DFT results

cubic SnTiBa$_{2}$O$_{6}$ (#225), Ba-site K | the study of a defect in DD-RSH-CAM (with r²SCAN's lattice and size correction) | DD-RSH-CAM donor transition level below the conduction band minimum 4.53 eV | DD-RSH-CAM acceptor transition level of the defect relative to the valence band maximum 1.19 eV | depth of the deepest CTL from the closest band edge (DD-RSH-CAM functional) 1.19 eV
monoclinic CrSc$_{2}$MnO$_{6}$ (#14) | r²SCAN+U | E$_{form}$ -3.04 eV/atom